{"compound": "Pt₉PdRu₂", "space_group": "P4/mmm", "method": "DFT-r2SCAN", "occupation n_4d per Ru atom": 7.0, "centroid of the occupied Ru 4d PDOS (EF = 0) [eV]": -3.15, "occupation n_4d per Pd atom": 9.2, "centroid of the occupied Pd 4d PDOS (EF = 0) [eV]": -2.84, "occupation n_5d per Pt atom": 8.9, "centroid of the occupied Pt 5d PDOS (EF = 0) [eV]": -3.59}
{"compound": "C₄H₆FKN₂O₆S", "space_group": "P1̄", "method": "r²SCAN+rVV10", "elastic constant C45 [GPa]": -3.9, "elastic constant C46 [GPa]": -0.8, "elastic constant C56 [GPa]": 1.3}
{"compound": "Co₂GdBaO₅", "space_group": "P4/mmm", "method": "DFT-r2SCAN", "nearest-neighbour Co–O distance [angstrom]": 1.89, "nearest-neighbour Gd–O distance [angstrom]": 2.42, "nearest-neighbour Ba–O distance [angstrom]": 2.76}
{"compound": "Au₆MgSc₂", "space_group": "C2/m", "method": "DFT-r2SCAN", "Sc-site Vzz [×10²¹ V/m²]": -1.02, "asymmetry parameter of the electric field gradient at Sc": 0.16, "Sc quadrupolar coupling constant CQ (absolute value) [MHz]": 5.45, "highest pure quadrupole resonance frequency of scandium [MHz]": 1.17, "Mg-site Vzz [×10²¹ V/m²]": -0.36, "asymmetry parameter of the electric field gradient at Mg": 0.86}